DFT results

ZrSc3 (P63/mmc, #194) by r2SCAN+D3(BJ)-ATM -> cell volume V 191.5 Å³, number of atoms in the cell 8
C6H6IP (P21/m, #11) by HSE06+D3 -> cell volume V 392.5 Å³, number of formula units Z 2
BaFeSiO4 (Pm) by r2SCAN+U -> cell volume V 210.0 Å³, number of formula units Z 2, volume per atom 15.00 Å³
AgPd5Mn4 (Pmmm, #47) by r2SCAN -> cell volume V 150.2 Å³, number of formula units Z 1
ilmenite-type NiMnO3 (R-3) by r2SCAN -> cell volume V (hexagonal axes, 30 atoms) 279.0 Å³, volume per atom 9.300 Å³
SnCSi2O8 (Imm2, #44) by MACE-MPA-0 (machine-learned potential) -> cell volume V 253.6 Å³, number of atoms in the cell 24
CsAcOSe (R3m) by PBEsol -> cell volume V (hexagonal axes, 12 atoms) 353.5 Å³
antifluorite Na2S (Fm-3m) by mBEEF -> cell volume V 269.4 Å³, number of atoms in the cell 12, volume per atom 22.45 Å³
Ti3Zr2Si4 (P21/c, #14) by PET-OMAD-S (machine-learned potential) -> cell volume V 285.6 Å³, number of formula units Z 2
CoTa5 (P4/mmm, #123) by PBEsol -> cell volume V (Z = 1) 98.27 Å³
Al2GaInSb4 (P222, #16) by r2SCAN -> cell volume V (8 atoms) 196.3 Å³, volume per atom 24.54 Å³
SnMgPbS3 (Imm2, #44) by r2SCAN -> cell volume V 279.1 Å³, number of atoms in the cell 12, volume per atom 23.25 Å³
RbCr5Se8 (C2/m) by r2SCAN -> cell volume V 617.7 Å³, number of formula units Z 2
BiFe2Sr2PN (Cm, #8) by PBEsol -> cell volume V (Z = 2) 271.7 Å³, volume per atom 19.41 Å³
PtRh4La2B4 (Fmmm, #69) by r2SCAN -> cell volume V 637.1 Å³, number of atoms in the cell 44, volume per atom 14.48 Å³
Ti2LaKO6 (Amm2, #38) by AM05 -> cell volume V 238.1 Å³, number of atoms in the cell 20